Simulation summary

Within r2SCAN meta-GGA, AgLa3GeS7 (space group P63) (at 300 K) is found to have a median heat-carrier speed in the least thermally conductive direction of 1.7 km s⁻¹ and a median τ of heat-carrying phonons along the direction of lowest κ of 16 ps. Within r²SCAN+rVV10, ordered Sc2Te2.5Se0.5 (space group C2/m) (at 600 K) is found to have a median heat-carrier speed in the least thermally conductive direction of 1.3 km s⁻¹ and a median τ of heat-carrying phonons along the direction of lowest κ of 13 ps. Within r²SCAN+rVV10, AlSr2GeP (space group P21/m) (at 600 K) is found to have a median heat-carrier speed in the least thermally conductive direction of 1.5 km s⁻¹ and a median τ of heat-carrying phonons along the direction of lowest κ of 7.5 ps. Gd2Cl3 (gadolinium sesquichloride) (space group C2/m) (at 600 K) was studied in r²SCAN+rVV10, where its v_median of heat carriers along the axis of largest κ equals 1.4 km s⁻¹ and its median lifetime of heat-carrying phonons along the direction of highest thermal conductivity equals 6.8 ps. Within r2SCAN meta-GGA, MgCuO2 (space group I41/amd) (at 600 K) is found to have a median heat-carrier speed in the least thermally conductive direction of 3.5 km s⁻¹ and a median τ of heat-carrying phonons along the direction of lowest κ of 48 ps. Within r²SCAN+rVV10, NiSiSe3 (space group C2/m) (at 600 K) is found to have a median heat-carrier speed in the least thermally conductive direction of 1.0 km s⁻¹ and a median τ of heat-carrying phonons along the direction of lowest κ of 14 ps. PtCuAgO4 (space group C2/m) (at 300 K) was studied in r2SCAN meta-GGA, where its median heat-carrier speed in the least thermally conductive direction equals 1.4 km s⁻¹ and its median τ of heat-carrying phonons along the direction of lowest κ equals 10 ps. Within r²SCAN+rVV10, GaGeSe3 (space group P-31m) (at 300 K) is found to have a median heat-carrier speed in the least thermally conductive direction of 2.0 km s⁻¹ and a median τ of heat-carrying phonons along the direction of lowest κ of 77 ps. Within r2SCAN meta-GGA, KLuS2 (potassium lutetium sulfide) (space group R-3m) (at 300 K) is found to have a v_median of heat carriers along the axis of largest κ of 1.6 km s⁻¹ and a median lifetime of heat-carrying phonons along the direction of highest thermal conductivity of 12 ps. Within r2SCAN meta-GGA, beta-magnesium molybdate (at 300 K) is found to have a median phonon group velocity (heat-carrying modes) of 2.8 km s⁻¹. AlCrS3 (space group Cmc21) (at 300 K) was studied in r²SCAN+rVV10, where its median heat-carrier speed in the least thermally conductive direction equals 1.9 km s⁻¹ and its median τ of heat-carrying phonons along the direction of lowest κ equals 65 ps. Within r²SCAN+rVV10, GaSiAsS (space group P3m1) (at 600 K) is found to have a median heat-carrier speed in the least thermally conductive direction of 1.2 km s⁻¹ and a median τ of heat-carrying phonons along the direction of lowest κ of 44 ps. Within r²SCAN+rVV10, K2B2Se7 (space group C2/c) (at 300 K) is found to have a v_median of heat carriers along the axis of largest κ of 1.4 km s⁻¹ and a median lifetime of heat-carrying phonons along the direction of highest thermal conductivity of 11 ps. hexagonal molybdenum ditelluride (at 300 K) was studied in r²SCAN+rVV10, where its median heat-carrier speed in the least thermally conductive direction equals 0.99 km s⁻¹ and its median τ of heat-carrying phonons along the direction of lowest κ equals 93 ps. layered LiCrO2 (space group R-3m) (at 600 K) was studied in r²SCAN+U, where its median heat-carrier speed in the least thermally conductive direction equals 2.5 km s⁻¹ and its median τ of heat-carrying phonons along the direction of lowest κ equals 1.2 ps. NaP4N7 (space group C2/c) (at 600 K) was studied in r2SCAN meta-GGA, where its v_median of heat carriers along the axis of largest κ equals 4.1 km s⁻¹ and its median lifetime of heat-carrying phonons along the direction of highest thermal conductivity equals 4.9 ps.